Simulation summary

1. CrMo₅Si₂ in No. 115: r2SCAN unit cell volume (8 atoms) 113.2 Å³
2. SrGeN2 in I-42d: SevenNet-l3i5 (machine-learned potential) volume of the conventional unit cell (16 atoms) 236.1 Å³